r2SCAN run on ScMgCuAu in F-43m finished: plasma frequency = 5.98 eV, √⟨v_F²⟩ = 6.77 ×10⁵ m/s, ρλ = 9.61 ×10⁻¹⁶ Ω m²
r2SCAN run on tetragonal PdSr2O4 in I4/mmm finished: plasma frequency = 2.19 eV, √⟨v_F²⟩ = 2.45 ×10⁵ m/s, ρλ = 40.3 ×10⁻¹⁶ Ω m², ω_p,min = 0.27 eV, maximum Drude plasma frequency = 2.68 eV, resistivity × MFP along the best axis = 27.4 ×10⁻¹⁶ Ω m²